First-principles data

DFT (r2SCAN) gives Sr₄SbNbS₈ (space group C2/m) a volume of the unit cell of 733.3 Å³, a number of formula units Z of 2 and a volume per atom of 26.19 Å³.